NaTaO3/Ba0.5Pb0.5Hf0.25Ge0.75O3 on LaGaO3(001) by a dielectric-dependent hybrid + SOC -> valence band step from Ba₀.₅Pb₀.₅Hf₀.₂₅Ge₀.₇₅O₃ to NaTaO₃ -1.09 eV, calculated Eg(NaTaO₃) 4.48 eV, calculated Eg(Ba₀.₅Pb₀.₅Hf₀.₂₅Ge₀.₇₅O₃) 3.25 eV
YSbI₆ in No. 5 by r²SCAN+rVV10 -> energy above the convex hull 3 meV per atom, cohesive energy 2.97 eV atom⁻¹, density ρ 4.79 g/cm³, ΔHf (incl. SOC) -0.974 eV atom⁻¹
Sr2Zn2O2TeS in P3m1 by HSE06 + SOC -> undoped Seebeck coefficient at 900 K in the density-of-states scattering model -314 uV/K
Mg3NiGa3Ge2 in P-62m by r²SCAN -> Bader partial charge averaged over Mg sites 1.61 e, Bader partial charge averaged over Ni sites -1.19 e, Bader partial charge averaged over Ga sites -0.11 e, Bader partial charge averaged over Ge sites -1.65 e
film of chalcopyrite silver aluminum telluride (101) on cubic cadmium telluride (110) by r²SCAN+rVV10 -> ideal work of separation 0.25 J/m^2, shortest distance across the interface 2.72 Å, interface dipole Δ 0.03 eV
Cu₃Co₄Ru in No. 8 by PBEsol -> formation energy per atom 0.19 eV atom⁻¹
Ba₂Pd₃AgGe₄ in No. 115 by r²SCAN -> bulk modulus 78 GPa
Sr₂GaBiP in No. 11 by r²SCAN+rVV10 -> unsigned quadrupole coupling constant (QCC) of Bi 408 MHz, highest zero-field quadrupole resonance frequency of the Bi nuclei 66.1 MHz, EFG Vzz (P) 5.25 ×10²¹ V/m², electric field gradient asymmetry η at the phosphorus nucleus 0.58